EuZnGe (space group Immm) / DFT-PBEsol / cell volume V (12 atoms): 256.2 Å³ / volume per atom: 21.35 Å³
HfTi$_{2}$Ru$_{3}$Fe$_{3}$Ge$_{3}$ (space group No. 44) / vdW-DF2 / cell volume V: 349.1 Å³ / number of atoms in the cell: 24
Zr3S4Se2 (space group C2/m) / PET-OMat-S+D3(BJ) (machine-learned potential) / cell volume V (18 atoms): 409.1 Å³
K$_{2}$Cd$_{2}$SSe$_{2}$ (space group No. 12) / mBEEF / cell volume V: 428.0 Å³ / number of atoms in the cell: 14 / volume per atom: 30.57 Å³
RbGaCuN$_{2}$ (space group No. 115) / DFT (LDA) / cell volume V (5 atoms): 82.40 Å³
ZrTa$_{3}$C$_{2}$ (space group No. 12) / DFT-r2SCAN / cell volume V (Z = 4): 348.4 Å³
Tl5Zr2F13 (space group C2/m) / DFT-r2SCAN / cell volume V (Z = 2): 747.6 Å³ / volume per atom: 18.69 Å³
Sc3RhGaAl2Si2 (space group Amm2) / DFT-r2SCAN / cell volume V (Z = 2): 303.8 Å³
Cs$_{6}$Au$_{3}$ICl$_{2}$ (space group No. 12) / r2SCAN+rVV10 / cell volume V: 1104 Å³ / number of atoms in the cell: 24 / volume per atom: 45.98 Å³
Fe$_{6}$H (space group No. 123) / DFT-r2SCAN / cell volume V (Z = 1): 72.59 Å³
HfTiW$_{2}$Si$_{4}$ (space group No. 25) / rev-vdW-DF2 / cell volume V (8 atoms): 125.4 Å³
Ga$_{4}$Se$_{3}$S$_{2}$ (space group No. 12) / BEEF-vdW / cell volume V: 389.1 Å³ / number of atoms in the cell: 18
beta-plumbous oxide / DFT (LDA) / cell volume V: 145.6 Å³ / number of atoms in the cell: 8
ordered HgS$_{0.75}$Se$_{0.25}$ (space group No. 31) / r2SCAN+D4 / cell volume V: 425.4 Å³ / number of atoms in the cell: 16 / volume per atom: 26.59 Å³
Ca$_{6}$SbP$_{5}$ (space group No. 157) / BLYP / cell volume V: 324.9 Å³ / number of atoms in the cell: 12
Li₃FeMoO₅ (space group P1, No. 1) / DFT-r2SCAN / cell volume V (30 atoms): 265.5 Å³ / volume per atom: 8.850 Å³